Calculated properties

CoCrWO₆ (P4₂nm, no. 102) by r2SCAN+U → formation energy -1.9 eV/atom
Ag₂CdSiTeSe₃ (Cm, no. 8), vacant Cd site, at the allowed chemical potentials that minimize its formation energy by r2SCAN+rVV10 with HSE06 band edges → formation energy with Fermi level at valence band top (charge +2) 1.74 eV, formation energy with Fermi level at valence band top (charge 0) 1.19 eV, formation energy with Fermi level at valence band top (charge -1) 1.46 eV, formation energy with Fermi level at valence band top (charge -2) 1.80 eV
CuInGeSe4 (I-4), Mg on Cu's site, in the growth that favours it most by r2SCAN+rVV10 with HSE06 band edges → formation energy with Fermi level at valence band top (charge +1) -0.17 eV, formation energy with Fermi level at valence band top (charge 0) 1.42 eV, formation energy with Fermi level at valence band top (charge -1) 2.71 eV
Tl₃Ca₂CeS₆ (C2/m, no. 12) by r2SCAN+rVV10 → formation energy -1.4 eV/atom
Ca₂HfO₄ (Pbam, no. 55), conduction-band electrons by HSE06 + spin-orbit coupling → highest power factor over relaxation time (300 K) 3.7 ×10¹⁰ W/(m K² s), highest power factor over relaxation time (600 K) 10 ×10¹⁰ W/(m K² s), highest power factor over relaxation time (900 K) 19 ×10¹⁰ W/(m K² s)
2H-Ag, substitutional In dopant, site fraction 1/36 by MACE-MPA-0 (machine-learned potential) → substitution energy -0.3 eV
BaGdCuSe3 (Cmcm) by r2SCAN+rVV10 → electron density of states mass 0.66 m_e, effective density of conduction states at 300 K 1.3e+19 per cm³, distance to the next conduction band of its spin 0.44 eV, hole mass 0.82 m_e, hole density of states mass 0.89 m_e, effective density of valence states at 300 K 2.1e+19 per cm³
Zn₂Si₂As₃P (C2, no. 5) by HSE06 + spin-orbit coupling → undoped conductivity over relaxation time (900 K) 0.00014 ×10¹⁸ per Ω m s
Ca3CuGa3Sn2 (P-62m) by DFT (r2SCAN) → field gradient Vzz (Ca) -1.19 ×10²¹ V/m², field gradient's asymmetry (Ca) 0.57, quadrupole coupling size (Ca) 1.17 MHz, highest NQR line (Ca) 0.243 MHz, field gradient Vzz (Cu) 0.06 ×10²¹ V/m², field gradient's asymmetry (Cu) 0.00
ZrRhBi (F4̄3m, no. 216), mobile holes (h⁺) by r2SCAN + spin-orbit coupling (remark: The undoped crystal's own electrons and holes change the coefficient by 10 μV/K or more up to 10¹⁸ per cm³ at 900 K, and the second set's often at heavier doping and lower temperature too. Those values hang on the gap, and on giving electrons and holes the same relaxation time. HSE06 gives these bands a gap of 1.25 eV) → Seebeck coefficient at 300 K (doping 1e+18 per cm³) 508 μV/K, Seebeck coefficient at 300 K (doping 1e+19 per cm³) 313 μV/K, Seebeck coefficient at 300 K (doping 1e+20 per cm³) 140 μV/K, Seebeck coefficient at 300 K (doping 1e+21 per cm³) 46 μV/K
RuRh4Al5 (P4/mmm) by DFT (r2SCAN) → plasma frequency 4.35 eV, rms Fermi velocity 6.59 ×10⁵ m/s, resistivity times mean free path 20.1 ×10⁻¹⁶ Ω m², lowest plasma frequency 4.12 eV, highest plasma frequency 4.46 eV, resistivity times mean free path along best axis 18.6 ×10⁻¹⁶ Ω m²
CaGaNO (Pca21) by MACE-MPA-0 (machine-learned potential) → volume 14 Å³/atom
ScAu₂In₂ (Pmmn, no. 59) by DFT (r2SCAN) → electrons per atom (filled shells, Sc 3d) 1.8, band centre from the Fermi level (filled shells, Sc 3d) -2.50 eV, electrons per atom (filled shells, Au 5d) 9.6, band centre from the Fermi level (filled shells, Au 5d) -5.39 eV, electrons per atom (filled shells, In 5s) 1.3, band centre from the Fermi level (filled shells, In 5s) -5.97 eV
TaSe₂/single-layer arsenene by r2SCAN+rVV10 → unrelaxed work of separation 0.280 J/m², spacing 3.323 Å, work function of the contact 5.624 eV, change of vacuum level on adding the sheet -0.371 eV
Fe₂NiAl (Immm, no. 71) by DFT (r2SCAN) → formation energy -0.3 eV/atom
Tl3OBr (P63/mmc) by r2SCAN+rVV10 → mean Bader basin volume (Tl) 28.1 Å³, mean Bader basin volume (O) 13.2 Å³, mean Bader basin volume (Br) 35.1 Å³